| Formula | Symmetry | Theory | Remark | Result |
|---|---|---|---|---|
| ordered In0.25Ga0.5Al0.25Sb | Cm, monoclinic | DFT-PBEsol | - | unit cell volume (16 atoms) 483.3 Å³ |
| Be2BPN4 | I-42m, tetragonal | DFT (r2SCAN) | - | unit cell volume (Z = 2) 114.7 Å³; volume per atom 7.170 Å³ |
| MoCrOF4 | P-1, triclinic | r2SCAN+U | - | unit cell volume (Z = 2) 168.4 Å³ |
| BiSb3S2Te4 | R3m | r2SCAN+D3(BJ)-ATM | - | unit cell volume (hexagonal axes) 906.0 Å³; number of formula units Z 3; volume per atom 30.20 Å³ |
| GaBi2ScO6 | R3, rhombohedral | DFT-PBEsol | - | unit cell volume (hexagonal axes) 382.9 Å³; number of formula units Z 3; volume per atom 12.76 Å³ |
| NbW3S5Se3 | P3m1, trigonal | optB88-vdW | - | unit cell volume 238.6 Å³; number of formula units Z 1 |
| Ag2CrInO4 | C2/m | DFT-PBEsol | not the ground state | unit cell volume 209.5 Å³; number of formula units Z 2 |
| PtPd5 | P-6m2, hexagonal | DFT (r2SCAN) | - | unit cell volume (6 atoms) 90.48 Å³ |